Calculated properties

With PBEsol+DMFT, we obtain for HfCr3C2N2 (No. 12) an electronic heat capacity coefficient γ of 12.384 mJ/(mol K²).

With PBEsol+DMFT, we obtain for BiMoN2 (No. 166) an electronic heat capacity coefficient γ of 10.348 mJ/(mol K²).

Calculations on the (10-10) surface of Ta2NbC3 (P-3m1) (10.9 Å film) with PBEsol+DMFT yield an electronic heat capacity coefficient γ of 6.618 mJ/(mol K²).

Calculations on TaNi2P2 (No. 164) with PBEsol+DMFT yield an electronic heat capacity coefficient γ of 6.515 mJ/(mol K²).

Calculations on a (11-20)-oriented ZrTiAs2 surface (No. 160) (3.7-Å-thick slab) with PBEsol+DMFT yield an electronic heat capacity coefficient γ of 12.564 mJ/(mol K²).

With PBEsol+DMFT, we obtain for Nb3Mo (No. 12) an electronic heat capacity coefficient γ of 10.416 mJ/(mol K²). Experimentally, Nb0.75Mo0.25 (alloy, bcc, Im-3m) has a Sommerfeld coefficient of 4.52 mJ/(mol K²).

Calculations on 1T-vanadium diselenide (VSe2) (+1.6% biaxial (0001) strain at constant perpendicular cell length) with PBEsol+DMFT yield an electronic heat capacity coefficient γ of 14.577 mJ/(mol K²).

Calculations on LuCuCoP2 (F222) with PBEsol+DMFT yield an electronic heat capacity coefficient γ of 4.375 mJ/(mol K²).

Calculations on NbMo3Cu2Al6 (No. 156) with PBEsol+DMFT yield an electronic heat capacity coefficient γ of 15.64 mJ/(mol K²).

Calculations on Pd5Ge (R32) (on the lattice of Pd5Sn) with PBEsol+DMFT yield an electronic heat capacity coefficient γ of 7.386 mJ/(mol K²).

With PBEsol+DMFT, we obtain for V3Fe2 (No. 123) an electronic heat capacity coefficient γ of 29.445 mJ/(mol K²).

With PBEsol+DMFT, we obtain for a (1 0 0)-oriented YNi2SiP surface (No. 107) (5.8-Å-thick slab) an electronic heat capacity coefficient γ of 7.110 mJ/(mol K²).